Simulation summary

| Formula | Space group | Functional | Remark | Result | observed |
|---|---|---|---|---|---|
| Pd₆Zn | R-3m | r²SCAN | - | ΔE_hull 70 meV per atom; cohesive energy of the solid 3.87 eV per atom; total density of states (TDOS) at EF 1.18 per eV per atom; Sommerfeld constant without mass enhancement 19.46 mJ/(mol K²); mass per unit volume 11.27 g/cm3 | - |
| Pt₅Sn₂Y | Immm | r²SCAN | - | ΔE_hull 73 meV per atom; cohesive energy of the solid 5.64 eV per atom; total density of states (TDOS) at EF 0.30 per eV per atom; Sommerfeld constant without mass enhancement 5.60 mJ/(mol K²); mass per unit volume 14.16 g/cm3; ΔHf (incl. SOC) -0.715 eV per atom | - |
| Ir₇Nd₂ | R-3m | r²SCAN | 4f levels left out | ΔE_hull 17 meV per atom; total density of states (TDOS) at EF 0.84 per eV per atom; Sommerfeld constant without mass enhancement 17.91 mJ/(mol K²); mass per unit volume 16.8 g/cm3; ΔHf (incl. SOC) -0.523 eV per atom | - |
| FeNi₂O₆Pd | R3 | r2SCAN+U, harmonic, at constant volume | - | r2SCAN+U harmonic constant-volume heat capacity at 298 K 191 J/(mol K) | - |
| Ag₂AsNi₂O₆ | C2/m | r2SCAN+U | - | ΔE_hull 30 meV per atom; total density of states (TDOS) at EF 0.29 per eV per atom; Sommerfeld constant without mass enhancement 7.6 mJ/(mol K²); mass per unit volume 6.30 g/cm3 | - |
| Fe3As | P63/mmc | PBEsol+DMFT | - | Sommerfeld parameter γ 99.08 mJ/(mol K²) | - |
| Ca₃Sn₂ | P4/mbm | r²SCAN | - | ΔE_hull 59 meV per atom; cohesive energy of the solid 3.25 eV per atom; total density of states (TDOS) at EF 0.44 per eV per atom; Sommerfeld constant without mass enhancement 5.15 mJ/(mol K²); mass per unit volume 3.77 g/cm3; ΔHf (incl. SOC) -0.703 eV per atom | - |
| amorphous Al₀.₅₆Hf₀.₄₄O₁.₄₀₅N₀.₂₁ | - | r2SCAN+rVV10 | a learned potential made the glass | phonon entropy Sph (T = 300 K) 2.00 k_B per atom; phonon zero-point energy 79.9 meV per atom | - |
| inverse perovskite Dy₃InN | - | r²SCAN | - | heat capacity Cv at 50 K 49.5 J/(mol K); heat capacity Cv at 100 K 84.0 J/(mol K); heat capacity Cv at 200 K 107.5 J/(mol K); heat capacity Cv at 298 K 115.5 J/(mol K); heat capacity Cv at 600 K 122.0 J/(mol K); heat capacity Cv at 1000 K 124.0 J/(mol K) | - |
| F₃InZn | Pm-3m | r²SCAN | - | vibrational contribution to the entropy at 50 K 29.0 J/(mol K); vibrational contribution to the entropy at 100 K 71.0 J/(mol K); vibrational contribution to the entropy at 200 K 136.0 J/(mol K); vibrational contribution to the entropy at 298 K 180.5 J/(mol K); vibrational contribution to the entropy at 600 K 264.5 J/(mol K); vibrational contribution to the entropy at 1000 K 327.5 J/(mol K) | - |
| IrAgZn4 | C2/m | r²SCAN | - | ΔE_hull 83 meV per atom; cohesive energy of the solid 2.77 eV per atom; total density of states (TDOS) at EF 0.29 per eV per atom; Sommerfeld constant without mass enhancement 4.08 mJ/(mol K²); mass per unit volume 10.82 g/cm3; ΔHf (incl. SOC) -0.120 eV per atom | - |
| AuLaSi | Immm | r²SCAN | - | ΔE_hull 14 meV per atom; cohesive energy of the solid 4.93 eV per atom; total density of states (TDOS) at EF 0.28 per eV per atom; Sommerfeld constant without mass enhancement 1.98 mJ/(mol K²); mass per unit volume 8.63 g/cm3; ΔHf (incl. SOC) -0.951 eV per atom | - |
| Si₂Y | C2/m | r²SCAN | - | ΔE_hull 56 meV per atom; cohesive energy of the solid 5.07 eV per atom; total density of states (TDOS) at EF 0.18 per eV per atom; Sommerfeld constant without mass enhancement 1.29 mJ/(mol K²); mass per unit volume 4.06 g/cm3 | Si2Y (phase not stated): density = 4.39 g/cm³ |
| CuGa₃Zr₄ | Pmm2 | r²SCAN | - | ΔE_hull 48 meV per atom; cohesive energy of the solid 4.94 eV per atom; total density of states (TDOS) at EF 0.88 per eV per atom; Sommerfeld constant without mass enhancement 16.56 mJ/(mol K²); mass per unit volume 7.00 g/cm3 | - |
| AgCdBeInTe4 | Pc | a learned potential, harmonic, on a structure that the potential relaxed and DFT didn't | - | upper-to-lower edge frequency ratio of the lowest phonon band gap (machine-learning potential, 1 if no gap) 2.2; zero-point energy from a machine-learned potential 27.5 meV per atom; vibrational entropy at 298 K by a learned potential 330.4 J/(mol K) | - |
| ordered Sr₀.₇₅Ca₀.₂₅Te | Cmmm | r2SCAN+rVV10 | - | heat capacity Cv at 50 K 25.6 J/(mol K); heat capacity Cv at 100 K 41.0 J/(mol K); heat capacity Cv at 200 K 47.4 J/(mol K); heat capacity Cv at 298 K 48.8 J/(mol K); heat capacity Cv at 600 K 49.6 J/(mol K); heat capacity Cv at 1000 K 49.8 J/(mol K) | - |
| Y3HfN4 | Cmmm | r²SCAN | - | vibrational contribution to the entropy at 50 K 8.0 J/(mol K); vibrational contribution to the entropy at 100 K 37.6 J/(mol K); vibrational contribution to the entropy at 200 K 107.2 J/(mol K); vibrational contribution to the entropy at 298 K 166.4 J/(mol K); vibrational contribution to the entropy at 600 K 290.4 J/(mol K); vibrational contribution to the entropy at 1000 K 388.8 J/(mol K) | - |
| CaGa₄Ti₂ | I4/mmm | r²SCAN | - | ΔE_hull 62 meV per atom; cohesive energy of the solid 3.76 eV per atom; total density of states (TDOS) at EF 0.53 per eV per atom; Sommerfeld constant without mass enhancement 8.82 mJ/(mol K²); mass per unit volume 5.49 g/cm3 | - |
| LaO₆RuSr₂ | P2₁/c | r²SCAN | - | vibrational contribution to the entropy at 50 K 21 J/(mol K); vibrational contribution to the entropy at 100 K 72 J/(mol K); vibrational contribution to the entropy at 200 K 168 J/(mol K); vibrational contribution to the entropy at 298 K 245 J/(mol K); vibrational contribution to the entropy at 600 K 402 J/(mol K); vibrational contribution to the entropy at 1000 K 525 J/(mol K) | - |
| Fe2Ga2Si | C2/m | PBEsol+DMFT | doubtful: the result may owe much to the strain of another method's geometry | Sommerfeld parameter γ 14.180 mJ/(mol K²) | - |
| MnMo₄Ta₅ | P4/mmm | r²SCAN | - | ΔE_hull 27 meV per atom; cohesive energy of the solid 6.71 eV per atom; total density of states (TDOS) at EF 0.52 per eV per atom; Sommerfeld constant without mass enhancement 12.3 mJ/(mol K²); mass per unit volume 13.79 g/cm3; ΔHf (incl. SOC) -0.167 eV per atom | - |
| Li2ScUS4 | P2/m | r²SCAN | - | ΔE_hull 46 meV per atom; cohesive energy of the solid 4.91 eV per atom; total density of states (TDOS) at EF 0.12 per eV per atom; Sommerfeld constant without mass enhancement 2.24 mJ/(mol K²); mass per unit volume 4.50 g/cm3; ΔHf (incl. SOC) -1.850 eV per atom | - |
| AgGa₂Pd₆ | Fmmm | PBEsol+DMFT | - | Sommerfeld parameter γ 6.318 mJ/(mol K²) | - |
| Sc₅SeSn₃ | P6₃/mcm | r²SCAN | - | ΔE_hull 0.0 meV per atom; cohesive energy of the solid 4.63 eV per atom; total density of states (TDOS) at EF 0.63 per eV per atom; Sommerfeld constant without mass enhancement 13.32 mJ/(mol K²); mass per unit volume 5.44 g/cm3; ΔHf (incl. SOC) -1.024 eV per atom | - |